First-principles data

Crystal; Symmetry; Case; Functional; Remark; Result
LiMo2O5(AsO4); No. 59; -; r²SCAN; -; static dielectric constant κ 8.3
Pd3AuIn; No. 15; -; HSE; -; electronic DOS in a window of about ±0.4 eV centered on the Fermi energy 0.279 states/eV per atom
VCrB; No. 63; -; r2SCAN + spin-orbit coupling; -; "μ_orb of V (spins ∥ b) -0.006 μB; orbital magnetic moment of vanadium with spins along c -0.005 μB"
Mg2TaMoO6; No. 11; -; r2SCAN+U; -; "Ta 5d orbital occupancy per atom 2.4; Ta 5d-band center vs. VBM (occupied states) -5.56 eV; Mo 4d orbital occupancy per atom 4.1; Mo 4d-band center vs. VBM (occupied states) -2.68 eV; O 2p orbital occupancy per atom 5.1; O 2p-band center vs. VBM (occupied states) -4.01 eV"
CaAsN; No. 11; -; r²SCAN; -; mean atomic volume 18.4 Å3/atom
Gd4Si3S12; R3c; -; r²SCAN; -; "centroid of the Gd-projected phonon DOS 93 1/cm; centroid of the Si-projected phonon DOS 394 1/cm; centroid of the S-projected phonon DOS 249 1/cm"
Na2Ho2B2TeO10; P21/c; at 300 K; r²SCAN; -; "100 × F_cubic/F_harmonic at classical thermal displacements 14; percentage share of four-phonon interactions in the scattering of heat-conducting phonons 8; Wigner coherence term as a percentage of total κL 10"
aluminum oxyfluoride (AlOF); No. 62; -; r²SCAN; -; "rms vibrational amplitude of aluminum along a single axis at T = 298 K 0.066 Å; rms vibrational amplitude of oxygen along a single axis at T = 298 K 0.071 Å; rms vibrational amplitude of fluorine along a single axis at T = 298 K 0.088 Å"
Mg2PdPt5; Pbam; -; r²SCAN; -; "Vzz at the Mg nucleus 0.10 ×10²¹ V/m²; ηQ(Mg) 0.62; magnitude of the Mg quadrupole coupling constant 0.499 MHz; frequency of the uppermost Mg NQR line 0.141 MHz; Vzz at the Pd nucleus -3.81 ×10²¹ V/m²; ηQ(Pd) 0.16"
FeB2O4; P-1; -; r2SCAN+U; -; "Vzz at the Fe nucleus 17.3 ×10²¹ V/m²; ηQ(Fe) 0.39"
BaScGa2; No. 123; -; r²SCAN; -; "σ_abs/V for a small spherical nanoparticle in water at λ = 400–700 nm 18 μm²/μm³; σ_abs/V for a small spherical nanoparticle in water at λ = 700–1350 nm 6.1 μm²/μm³"
β-pentalithium aluminate; -; -; r2SCAN shifted to the HSE06 gap; -; "long-wavelength refractive index 1.60; electronic contribution to the dielectric constant 2.55; refractive index at 589 nm 1.61; static electronic birefringence 0.026; birefringence at 589 nm 0.028; Abbe number 57"
Ta2Se9; No. 2; -; r2SCAN+rVV10; -; incompressibility 22 GPa
Ca2Rh3AuSn4; No. 115; -; r²SCAN; -; "unscreened intraband plasma energy 4.39 eV; minimum principal-axis bare plasma energy ħω_p,min 3.36 eV; energy of the lowest-lying plasmon 11.98 eV; plasmonic FOM (−Re ε/Im ε) at 633 nm 0.60; αs (opaque sample) 35 %; luminous transmittance of a 10 nm thick film 42 %"
RbK4AuP2; No. 166; -; MACE-MPA-0+D3(BJ) (machine-learned potential); -; "elastic stiffness constant C44 3.15 GPa; Poisson's ratio (Voigt–Reuss–Hill average) 0.351; longitudinal sound velocity vl (polycrystalline) 3.103 km/s; transverse sound velocity vt of the polycrystalline aggregate 1.488 km/s; elastic Debye temperature θD 162.4 K"
TaNiGa; No. 216; -; PET-OMat-S (machine-learned potential); -; "longitudinal sound velocity vl (polycrystalline) 5.028 km/s; transverse sound velocity vt of the polycrystalline aggregate 2.792 km/s; elastic Debye temperature θD 369.1 K"
VZn7; Fm-3m; neutral Zn-on-V antisite, 32-atom cell; HISS; doubtful; cell spin magnetic moment 8.905 μB
NiPdAuSn; No. 216; -; r²SCAN; -; "real part ε1 of the complex permittivity for 633 nm light -1.0; imaginary part of the dielectric constant at a wavelength of 633 nm 13"
ScCu2; No. 139; -; r²SCAN; -; "shortest Cu–Cu bond length 2.63 Å; shortest Sc–Cu distance 2.71 Å"
Fm-3m BaTe(100) on Ia-3 AgSbF6(100); -; -; r2SCAN+rVV10; -; "separation work 0.837 J m-2; closest atomic contact across the interface 2.59 Å; interface dipole (ID) -0.448 eV"
RbKMnCl4; No. 11; -; r2SCAN+U+rVV10 shifted to the HSE06 gap; -; "direct absorption edge (α = 1 μm⁻¹) 5.66 eV; theoretical blueshift of the absorption onset from the bandgap 0.35 eV; direct absorption edge (α = 10 μm⁻¹) 6.61 eV; direct absorption coefficient at 589 nm 0.00 per μm; maximum theoretical PV efficiency for a 0.5-micrometer-thick absorber (direct absorption only) 0.0 %"
Ag2MgSnTe4; No. 82; free carriers (electrons); HSE06 + spin-orbit coupling; -; maximum PF/τ at 300 K with a Seebeck coefficient of at least 100 μV/K in magnitude 4.9 ×10¹⁰ W/(m K² s)
ThNi2H6; No. 191; -; r²SCAN; -; "shear elastic modulus 62 GPa; Young's modulus E 161 GPa"
La2RuPd; No. 123; -; r²SCAN; -; "mean net atomic charge of La from Bader analysis 1.29 e; mean net atomic charge of Ru from Bader analysis -1.39 e; mean net atomic charge of Pd from Bader analysis -1.19 e"
Heusler MgPd2Sb(110) slab; -; d_slab = 6.8 Å; GGA-PBEsol; -; WF 4.41 eV
magnesium aluminate spinel; -; substitutional bismuth on the magnesium site, site fraction 1/8; GGA-PBEsol; -; "cell spin magnetic moment 0.926 μB; largest single-site spin moment (m_max) 0.107 μB"
Sc4GaS2; Cmcm; -; r²SCAN; -; "magnitude of the S quadrupole coupling constant 1.56 MHz; frequency of the uppermost S NQR line 0.811 MHz"
MnPt2Al4; No. 166; -; r²SCAN; -; Mn-site μ_spin magnitude (incl. SOC) 3.66 μB
La2YS3; No. 164; -; r²SCAN; -; "C11 142 GPa; C12 44.6 GPa; C13 75.4 GPa; C33 120 GPa; C44 70.5 GPa; C14 31.6 GPa"
FeCrF6; No. 148; -; r2SCAN+U and HSE06; -; highest polar LO phonon frequency 692 1/cm
La3AsTe2; No. 71; -; r2SCAN+rVV10; -; (ρλ)_max (worst transport axis) 25.5 ×10⁻¹⁶ Ω m²
C5H16CdCl2O9P2; No. 2; -; r2SCAN+rVV10 shifted to the HSE06 gap; -; "long-wavelength refractive index 1.60; electronic contribution to the dielectric constant 2.55; refractive index at 589 nm 1.61; static electronic birefringence 0.072; birefringence at 589 nm 0.076; Abbe number 62"